Calculated properties

Compound; Space group; Case; Theory; Remark; Result
Co6NiPd; C2/m; -; r²SCAN + SOC; -; μ_orb of Ni (spins ∥ b) 0.037 Bohr magnetons
Pd5In2Bi; I4/mmm; -; r²SCAN; -; "plasma frequency ωp 5.38 eV; r.m.s. Fermi speed 7.20 ×10⁵ m/s; resistivity–mean free path product (ρλ) 12.7 ×10⁻¹⁶ Ω m²; min. plasma freq. 4.30 eV; max. plasma freq. 5.84 eV; ρλ along the most favorable axis 11.1 ×10⁻¹⁶ Ω m²"
Au4ZnBi; P4/mmm; -; r²SCAN; -; "Vzz at the Zn nucleus 1.06 ×10²¹ V/m²; asymmetry parameter η of the Zn EFG tensor 0.00; magnitude of CQ(Zn) 3.13 MHz; highest Zn NQR frequency 0.940 MHz; Vzz at the Bi nucleus 19.5 ×10²¹ V/m²; asymmetry parameter η of the Bi EFG tensor 0.00"
Ba3Rh(CN)3; P63/m; -; r²SCAN + SOC; The undoped crystal's own electrons and holes change the coefficient by 10 μV/K or more up to 10¹⁹ per cm³ at 600 K and up to 10²⁰ at 900 K, and the second set's often at heavier doping and lower temperature too. Those values, of which some even have their sign reversed, hang on the gap, and on giving electrons and holes the same relaxation time. r2SCAN usually makes a gap too narrow. HSE06 gives these bands a gap of 0.97 eV; "undoped Seebeck coefficient at 300 K -322 μV K⁻¹; undoped Seebeck coefficient at 600 K -176 μV K⁻¹; undoped Seebeck coefficient at 900 K -134 μV K⁻¹"
LaScMgGe2; I-4m2; -; r²SCAN; -; mean interband ε″ (800–2500 nm) 27
Li2HgPuCl8; P2/m; -; r²SCAN+U; -; cell volume per atom 25.2 Å3/atom
RbTa(PO4)2; P-3; -; r²SCAN; -; E_form -2.67 eV atom⁻¹
Mg3In3Sn2; Pmmm; -; r²SCAN; -; "In-5s N(EF) per eV per In atom 0.16; In-5p N(EF) per eV per In atom 0.30; Sn-5s N(EF) per eV per Sn atom 0.077; Sn-5p N(EF) per eV per Sn atom 0.47"
Cr(BF4)2; C2/m; -; r²SCAN+U+rVV10 shifted to the HSE06 gap; -; "static refractive index n(0) 1.39; ε∞ 1.93; RI at 589 nm 1.39; zero-frequency electronic birefringence Δn(0) 0.027; 589 nm birefringence 0.028; Abbe coefficient 120"
(100) NH4K5Zn4Sn5S17 surface; I-4m2; terminated by S over 2 K, Sn and ZnS5, from the bulk band edges; r²SCAN+rVV10; -; E_vac − E_VBM 5.07 eV
(0001) Co3Zn2Ge2 surface; R-3m; 12.9 Å film; HSE; -; density of states N(E) averaged over approximately EF ± 0.2 eV 0.341 states/eV per atom
PdSnF6; R-3m; -; G0W0+BSE; -; lowest dipole-allowed exciton energy 4.157 eV
Mg2Co3Sb; R-3m; -; r²SCAN + SOC; -; "orbital contribution to the Co magnetic moment with spins oriented along the c axis 0.091 Bohr magnetons; Co orbital moment for magnetization along the a axis 0.067 Bohr magnetons"
MnMoN2; Pbcm; -; r²SCAN; -; "shear modulus of elasticity 126 GPa; Young's modulus E 325 GPa; lateral contraction ratio ν 0.29; density 7.39 g/cm^3; bulk modulus under hydrostatic loading 252 GPa; universal anisotropic index 1.4"
VPt12Au3; P4/mmm; neutral Pt vacancy (site 1 of 5), 32-atom cell, from the pure elements; r²SCAN+SOC; doubtful: it includes the strain energy of another functional's geometry; ΔEf 1.29 eV
ScMg3; P63/mmc; -; DFT-LDA; -; density of states N(E) averaged over approximately EF ± 0.2 eV 0.951 states/eV per atom